PdTi<sub>2</sub>BaAs<sub>4</sub> [Pbcm]
functional: DFT (r2SCAN)
ΔE<sub>f</sub>: -0.93 eV atom⁻¹

PdRh<sub>3</sub>B<sub>2</sub> [C2/m]
functional: DFT (r2SCAN)
ΔE<sub>f</sub>: -0.30 eV atom⁻¹

LiMnAsO [Pmma]
functional: DFT-PBEsol
ΔE<sub>f</sub>: -1.14 eV atom⁻¹

NiTi [P31m]
functional: DFT (r2SCAN)
ΔE<sub>f</sub>: -0.37 eV atom⁻¹
experiment: NiTi (phase not stated): formation enthalpy = -15.9 kcal/mol (298 K)

BiHfCa<sub>2</sub>O<sub>6</sub> [R3]
functional: MS0
remark: doubtful: it includes the strain energy of another functional's geometry
ΔE<sub>f</sub>: -2.71 eV atom⁻¹

Al<sub>5</sub>Zn [P6<sub>3</sub>/mmc]
functional: DFT (r2SCAN)
ΔE<sub>f</sub>: 0.01 eV atom⁻¹

Al<sub>4</sub>Y<sub>5</sub>Ca [P4/mmm]
functional: DFT (r2SCAN)
ΔE<sub>f</sub>: -0.33 eV atom⁻¹

AlRu<sub>8</sub>Mn<sub>6</sub>Tc<sub>8</sub>V<sub>2</sub>Si<sub>7</sub> [Fm-3m]
functional: DFT (r2SCAN)
ΔE<sub>f</sub>: -0.55 eV atom⁻¹

Ag<sub>2</sub>O [Pnma]
functional: DFT-PBEsol
ΔE<sub>f</sub>: 0.00 eV atom⁻¹
experiment: Ag2O (Pn-3m): formation enthalpy = -31.05 kJ/mol (298.15 K)

Nb<sub>5</sub>Ge [Cmmm]
functional: DFT (r2SCAN)
ΔE<sub>f</sub>: -0.19 eV atom⁻¹

Ba2EuSb2 [P-3m1]
functional: DFT-PBEsol
ΔE<sub>f</sub>: -0.97 eV atom⁻¹

TiMoC [P4/nmm]
functional: DFT (r2SCAN)
ΔE<sub>f</sub>: -0.61 eV atom⁻¹

In<sub>6</sub>AgMg<sub>5</sub> [Immm]
functional: DFT (r2SCAN)
ΔE<sub>f</sub>: -0.11 eV atom⁻¹

Zr2RhPt [Amm2]
functional: DFT (r2SCAN)
ΔE<sub>f</sub>: -1.03 eV atom⁻¹

C<sub>12</sub>H<sub>12</sub>ErNaO<sub>12</sub> [C222<sub>1</sub>]
functional: r2SCAN+rVV10
ΔE<sub>f</sub>: -0.99 eV atom⁻¹

NpCr<sub>2</sub>Ba<sub>3</sub>O<sub>9</sub> [P-3m1]
functional: r2SCAN+U
ΔE<sub>f</sub>: -3.02 eV atom⁻¹

GaRhRuSc [F-43m]
functional: DFT (r2SCAN)
ΔE<sub>f</sub>: -0.77 eV atom⁻¹

C<sub>21</sub>H<sub>13</sub>NOS<sub>2</sub> [P-1]
functional: r2SCAN+rVV10
ΔE<sub>f</sub>: 0.04 eV atom⁻¹

SnZrSc<sub>6</sub> [P4/mmm]
functional: DFT (r2SCAN)
ΔE<sub>f</sub>: -0.16 eV atom⁻¹

CsBiS2 [R-3m]
functional: r2SCAN+rVV10
ΔE<sub>f</sub>: -0.94 eV atom⁻¹

orthorhombic PdS2 [Pbca]
functional: r2SCAN+rVV10
ΔE<sub>f</sub>: -0.34 eV atom⁻¹
experiment: formation enthalpy = -18.7 kcal/mol (298 K)

Sc<sub>6</sub>Te<sub>2</sub>S [C2/m]
functional: DFT (r2SCAN)
ΔE<sub>f</sub>: -1.09 eV atom⁻¹

KTP-type TlTiO<sub>5</sub>P
functional: r2SCAN, corrected for spin-orbit coupling
ΔE<sub>f</sub>: -2.54 eV atom⁻¹

BeNa<sub>2</sub>SiO<sub>4</sub> [P2<sub>1</sub>/c]
functional: DFT (r2SCAN)
ΔE<sub>f</sub>: -2.68 eV atom⁻¹

Li<sub>2</sub>RbSb [Amm2]
functional: hybrid DFT (HSE06)
ΔE<sub>f</sub>: -0.61 eV atom⁻¹

LaK<sub>3</sub>Cl<sub>6</sub> [P2<sub>1</sub>/c]
functional: r2SCAN+rVV10
ΔE<sub>f</sub>: -2.50 eV atom⁻¹

Ba2YCu [Cmcm]
functional: DFT (r2SCAN)
ΔE<sub>f</sub>: -0.04 eV atom⁻¹

ZrTeSe [P1], P1 ordering, 54% unlike pairs
functional: BLYP
remark: doubtful: it includes the strain energy of another functional's geometry
ΔE<sub>f</sub>: -0.84 eV atom⁻¹

MgAgSr<sub>2</sub> [Amm2]
functional: r2SCAN+D3(BJ)
ΔE<sub>f</sub>: -0.12 eV atom⁻¹

PdAs<sub>2</sub>S<sub>4</sub> [C2/m]
functional: r2SCAN+rVV10
ΔE<sub>f</sub>: -0.19 eV atom⁻¹

FeCd<sub>2</sub>Rb<sub>3</sub>Cl<sub>9</sub> [C2/m]
functional: r2SCAN+U+rVV10
ΔE<sub>f</sub>: -1.71 eV atom⁻¹

BaAgCuBi2 [P4/nmm]
functional: DFT (r2SCAN)
ΔE<sub>f</sub>: -0.44 eV atom⁻¹